With r²SCAN, we obtain for Gd3O6Sc in Cmc21 a Curie Weiss temperature of -21 K. With r²SCAN with HSE06 band edges, we obtain for antisite O on the N sublattice (ON) in baddeleyite-type tantalum oxide nitride (at the allowed chemical potentials that minimize its formation energy) (remark: further charges may be stable) a formation energy with Fermi level at valence band top (charge +1) of -2.49 eV. Calculations on amorphous SiC0.545N0.727 (ρ = 2.489 g/cm³) with r²SCAN+rVV10 (remark: a learned potential made the glass; this method failed its lab check; its conductivities tend to be low) yield a Allen-Feldman thermal conductivity at 300 K of 1.14 W/(m K) and a thermal diffusivity at 300 K of 0.609 mm²/s. Calculations on As at a substitutional site (AsTe) in trigonal tellurium in P3121 with HSE yield a transition level above valence band (0/-1) of 0.00 eV.